First-principles data

open-framework Si (Si24) (space group Cmcm), at 600 K by r²SCAN => percentage ratio of third-order to harmonic forces under classical thermal sampling 20, percentage share of four-phonon interactions in the scattering of heat-conducting phonons 11, tunnelling contribution as a percentage of thermal conductivity 1
W<sub>2</sub>Mo<sub>2</sub>CH<sub>2</sub> (space group #55) by r²SCAN => compression modulus 309 GPa
orthorhombic P<sub>2</sub>O<sub>5</sub>(100) with a cubic ThN(100) overlayer by r2SCAN+rVV10 (remark: this method failed a lab check: work of separation) => work of separation 1.59 J m-2
AsS<sub>2</sub>Sc (space group #1) by HSE => calculated E<sub>g</sub> 1.95 eV
Pd<sub>2</sub>V (space group #71), T = 600 K by r²SCAN => percentage ratio of third-order to harmonic forces under classical thermal sampling 23, percentage share of four-phonon interactions in the scattering of heat-conducting phonons 14, tunnelling contribution as a percentage of thermal conductivity 2
ordered GeTe<sub>0.75</sub>Se<sub>0.25</sub> (space group #160) by r2SCAN+rVV10 => calculated a<sub>V</sub> (lowest direct gap) 3.28 eV, B 34.7 GPa
Ag<sub>7</sub>NbS<sub>6</sub> (space group #7) by r²SCAN => stiffness coefficient c<sub>44</sub> 10.0 GPa, stiffness coefficient c<sub>55</sub> 13.4 GPa, stiffness coefficient c<sub>66</sub> 11.2 GPa, stiffness coefficient c<sub>15</sub> -1.8 GPa, stiffness coefficient c<sub>25</sub> -0.3 GPa, stiffness coefficient c<sub>35</sub> -4.3 GPa
ordered ZnTe<sub>0.8</sub>S<sub>0.2</sub>(21-30) surface (space group #156) by r2SCAN+rVV10 => surface formation energy 0.36 J m-2